Calculated properties

Within DFT (r2SCAN), La3Al5O12 garnet is found to have a Fröhlich polaron constant α of conduction electrons of 3.12, an electron-polaron binding energy E_b of 232 meV, a conduction-band polaron mass of 2.3 m_e, a dimensionless Fröhlich hole–phonon coupling constant of 4.15, a h⁺ polaron binding energy of 314 meV and a m_pol (holes) of 5.7 m_e.
BaZnCl4 (Pnna) was studied in r²SCAN+rVV10 and r²SCAN, where its Fröhlich polaron constant α of conduction electrons equals 3.39, its electron-polaron binding energy E_b equals 80 meV, its conduction-band polaron mass equals 1.0 m_e, its dimensionless Fröhlich hole–phonon coupling constant equals 6.85 and its average ħω_LO equals 23 meV.
CuMgRhF6 (P4_2nm) was studied in DFT (r2SCAN), where its Fröhlich polaron constant α of conduction electrons equals 1.51, its electron-polaron binding energy E_b equals 61 meV, its conduction-band polaron mass equals 4.0 m_e and its average ħω_LO equals 39 meV.
Mg2SnSiAs4 (I-4) was studied in r²SCAN+rVV10 and r²SCAN, where its Fröhlich polaron constant α of conduction electrons equals 0.172, its electron-polaron binding energy E_b equals 6.2 meV, its conduction-band polaron mass equals 0.16 m_e, its dimensionless Fröhlich hole–phonon coupling constant equals 0.318, its h⁺ polaron binding energy equals 12 meV and its average ħω_LO equals 36 meV.
C7H5NdO7S (P-1) was studied in r²SCAN+rVV10 and r²SCAN, where its Fröhlich polaron constant α of conduction electrons equals 9.46, its dimensionless Fröhlich hole–phonon coupling constant equals 7.75 and its average ħω_LO equals 45 meV.
Within DFT (r2SCAN), Cs2TeOF4 (Cmcm) is found to have a Fröhlich polaron constant α of conduction electrons of 10.3 and an average ħω_LO of 28 meV.
Within r²SCAN+rVV10 and r²SCAN, In2TeS5 (P1) is found to have a Fröhlich polaron constant α of conduction electrons of 2.45, an electron-polaron binding energy E_b of 59 meV, a conduction-band polaron mass of 1.8 m_e and an average ħω_LO of 24 meV.
Li2C5O5·2H2O (C2/c) was studied in r²SCAN+rVV10 and r²SCAN, where its Fröhlich polaron constant α of conduction electrons equals 7.73, its dimensionless Fröhlich hole–phonon coupling constant equals 5.42, its h⁺ polaron binding energy equals 387 meV and its average ħω_LO equals 65 meV.
BiMg2SbO6 (R3) was studied in DFT (r2SCAN), where its Fröhlich polaron constant α of conduction electrons equals 2.22, its electron-polaron binding energy E_b equals 148 meV, its conduction-band polaron mass equals 1.2 m_e, its dimensionless Fröhlich hole–phonon coupling constant equals 4.37, its h⁺ polaron binding energy equals 304 meV and its average ħω_LO equals 65 meV.
Within DFT (r2SCAN), YBiV2O8 (I-4m2) is found to have a Fröhlich polaron constant α of conduction electrons of 3.72, an electron-polaron binding energy E_b of 203 meV, a conduction-band polaron mass of 3.7 m_e, a dimensionless Fröhlich hole–phonon coupling constant of 3.50, a h⁺ polaron binding energy of 190 meV and a m_pol (holes) of 3.0 m_e.
Within DFT (r2SCAN), SrZrSi2O7 (P2_1/c) is found to have a Fröhlich polaron constant α of conduction electrons of 8.79, a dimensionless Fröhlich hole–phonon coupling constant of 8.45 and an average ħω_LO of 66 meV.
Pb2CdUO6 (P2_1/c) was studied in DFT (r2SCAN), where its Fröhlich polaron constant α of conduction electrons equals 11.6 and its average ħω_LO equals 42 meV.
K2Mg(SO4)2·6H2O (P2_1/c) was studied in DFT (r2SCAN), where its Fröhlich polaron constant α of conduction electrons equals 3.61, its electron-polaron binding energy E_b equals 195 meV, its conduction-band polaron mass equals 1.2 m_e and its average ħω_LO equals 51 meV.
γ-indium(II) selenide (R3m) was studied in r²SCAN+rVV10 and r²SCAN, where its Fröhlich polaron constant α of conduction electrons equals 0.271, its electron-polaron binding energy E_b equals 7.0 meV, its conduction-band polaron mass equals 0.12 m_e, its dimensionless Fröhlich hole–phonon coupling constant equals 0.566, its h⁺ polaron binding energy equals 15 meV and its average ħω_LO equals 26 meV.
Within r²SCAN+rVV10 and r²SCAN, In3PS3 (Pmn2_1) is found to have a Fröhlich polaron constant α of conduction electrons of 0.736, an electron-polaron binding energy E_b of 18 meV, a conduction-band polaron mass of 0.21 m_e, a dimensionless Fröhlich hole–phonon coupling constant of 2.22, a h⁺ polaron binding energy of 61 meV and an average ħω_LO of 24 meV.
Within DFT (r2SCAN), potassium bromate (R3m) is found to have a Fröhlich polaron constant α of conduction electrons of 3.95, an electron-polaron binding energy E_b of 132 meV, a conduction-band polaron mass of 2.0 m_e, a dimensionless Fröhlich hole–phonon coupling constant of 5.64 and an average ħω_LO of 32 meV.
lead-tin yellow type I (Pb2SnO4) (P4_2/mbc) was studied in DFT (r2SCAN), where its Fröhlich polaron constant α of conduction electrons equals 1.34, its electron-polaron binding energy E_b equals 65 meV, its conduction-band polaron mass equals 0.43 m_e and its average ħω_LO equals 47 meV.
Within r²SCAN+rVV10 and r²SCAN, CaGaAlSe4 (P4/nbm) is found to have a Fröhlich polaron constant α of conduction electrons of 1.07, an electron-polaron binding energy E_b of 32 meV, a conduction-band polaron mass of 0.42 m_e, a dimensionless Fröhlich hole–phonon coupling constant of 1.53, a h⁺ polaron binding energy of 47 meV and a m_pol (holes) of 0.93 m_e.
Within DFT (r2SCAN), half-Heusler NbIrGe is found to have a Fröhlich polaron constant α of conduction electrons of 0.180, an electron-polaron binding energy E_b of 5.9 meV, a conduction-band polaron mass of 0.26 m_e, a dimensionless Fröhlich hole–phonon coupling constant of 0.291, a h⁺ polaron binding energy of 9.6 meV and a m_pol (holes) of 0.76 m_e.
Within DFT (r2SCAN), AuAsO4 (C2/c) is found to have a Fröhlich polaron constant α of conduction electrons of 2.15, an electron-polaron binding energy E_b of 152 meV, a dimensionless Fröhlich hole–phonon coupling constant of 2.15 and a h⁺ polaron binding energy of 151 meV.
Within DFT (r2SCAN), tetragonal lead(II) titanate (P4mm) is found to have a Fröhlich polaron constant α of conduction electrons of 2.50, an electron-polaron binding energy E_b of 166 meV, a conduction-band polaron mass of 2.5 m_e, a dimensionless Fröhlich hole–phonon coupling constant of 1.60, a h⁺ polaron binding energy of 106 meV and a m_pol (holes) of 0.76 m_e.